DFT results

CuCdAlTe$_3$ (Cm, #8); r2SCAN+rVV10; shear modulus 21.0 GPa; Young's modulus 55.6 GPa; Poisson ratio 0.32; density 5.52 g/cm³; hydrostatic bulk modulus 52.1 GPa; universal anisotropy index 0.79
YMn2Fe2Al8 (Fmmm, no. 69); r²SCAN; formation energy -0.37 eV per atom